Computed values

- Zr5Al3C (space group P63/mcm): r2SCAN meta-GGA E_f -0.6 eV/atom
- Ba2AlGe (space group Amm2, no. 38): r2SCAN meta-GGA aluminum site moment 0.10 μB
- Ba2CaAg3Sn4 (space group P-4m2): r2SCAN meta-GGA reflectance (λ = 450 nm) 47 %, reflectance (λ = 550 nm) 45 %, reflectance (λ = 633 nm) 50 %, reflectance (λ = 650 nm) 51 %
- Zn2SiS4 (space group I-42m, no. 121): r2SCAN meta-GGA Fröhlich α (electrons) 0.825, e⁻ polaron binding energy 33 meV, polaron mass for electrons 0.40 m0, hole–LO-phonon Fröhlich coupling αh 1.23, polaron binding energy Ep (holes) 49 meV, m* (hole polaron) 0.99 m0